Calculated properties

At the r²SCAN with spin–orbit coupling level, Na2BeSe2 (Ibam) shows a valence spin splitting of 0.00 meV, a valence spin splitting coefficient α of 0.00 eV Å, a conduction spin splitting of 0.00 meV and a conduction spin splitting coefficient α of 0.00 eV Å.
At the r²SCAN with spin–orbit coupling level, GaAl2(PO4)3 (C2) shows a valence spin splitting of 2 meV and a conduction spin splitting of 0.00 meV.
According to r²SCAN with spin–orbit coupling, monoclinic ordered Na₁.₅Li₀.₅PtO₃ (C2/m) has a valence spin splitting of 0.00 meV, a valence spin splitting coefficient α of 0.00 eV Å, a conduction spin splitting of 0.00 meV and a conduction spin splitting coefficient α of 0.00 eV Å.
At the r²SCAN with spin–orbit coupling level, hexagonal ordered Cs₂RbSb₀.₅As₀.₅ (P6̄m2) shows a valence spin splitting of 0.00 meV and a conduction spin splitting of 0.00 meV.